First-principles data

Si3Ge2Sn (I-4m2) (-1.2% uniaxial strain along [001]) was studied in r²SCAN, where its softest optical mode frequency at q = 0 (negative if unstable) equals 67.80 cm⁻¹, its mean κ_lat (T = 300 K) equals 30.50 W/m·K, its in-plane (⊥ c) lattice thermal conductivity at 300 K equals 35.75 W/m·K and its orientation-averaged phonon thermal conductivity at 300 K for isotopically pure material equals 33.93 W/m·K.

Within r²SCAN, orthorhombic Ir3Rh2Cr3 (Immm, #71) is found to have a principal EFG component Vzz at the Rh site of 2.69 ×10²¹ V/m² and an EFG asymmetry parameter η at the Rh site of 0.04.

Within r2SCAN+rVV10, CrTe2 (P63mc) is found to have an exfoliation energy per unit area of 25.4 meV/Å^2, an exfoliation energy per atom of 106 meV atom⁻¹, an exfoliation energy E_exf with the layer frozen at its bulk geometry of 31.1 meV/Å^2, a density of states D(EF) of the free-standing layer of 0.39 per eV per atom and a single-layer work function Φ of 5.53 eV.

Within r²SCAN, monoclinic Zn2AgCa2 (C2/c, #15) is found to have an unscreened Drude plasma energy of 4.22 eV, a minimum Drude plasma frequency over polarization directions of 3.85 eV, a lowest plasmon energy of 9.99 eV, a localised surface plasmon Q factor (−ε1/ε2) for 633 nm light of 1.5, a solar absorptance of an opaque sample of 24 % and a light transmittance τv of a 10 nm layer of 41 %.

Within MACE-MPA-0 (machine-learned potential), the (101) surface of ScZr4Co5 (P4/mmm) (9.2 Å film) is found to have a surface energy per unit area of 1.97 J/m².

trigonal PtSnVSe6 (P3m1, #156) was studied in LDA, where its magnetic moment per atom equals 0.14 μB/atom.

tetragonal Al2CuRu (P4/mmm, #123) was studied in r²SCAN, where its formation energy equals -0.57 eV/atom.

Within r²SCAN, rhombohedral CoLaSi2 (R-3m, #166) is found to have a position of the reflectivity dip of 630 nm and a reflectance at the dip minimum of 39 %.

Within r2SCAN+rVV10, R3m MoS2(0001) on I-42d CuAlS2(101) is found to have an interfacial work of separation of 0.27 J/m², a minimum interfacial distance of 2.27 Å and an interface dipole barrier of -0.31 eV.

MnFe3PtNi (Pmm2) (at 2.5 GPa) was studied in PBEsol+DMFT, where its largest screened d-shell local moment in the paramagnetic phase equals 1.993 μB and its largest instantaneous d-electron local moment equals 2.529 μB.

Within r²SCAN, orthorhombic CuCoMg (Imma, #74) is found to have a principal EFG component Vzz at the Mg site of -0.74 ×10²¹ V/m², an EFG asymmetry parameter η at the Mg site of 0.40, a magnitude of the Mg quadrupole coupling constant of 3.58 MHz, a frequency of the uppermost Mg NQR line of 1.04 MHz, a principal EFG component Vzz at the Co site of 3.51 ×10²¹ V/m² and an EFG asymmetry parameter η at the Co site of 0.78.

rhombohedral TiRaO3 (R3m, #160) was studied in DD-RSH-CAM with spin-orbit coupling, where its theoretical DD-RSH-CAM direct–fundamental gap difference Eg,dir − Eg equals 0.05 eV.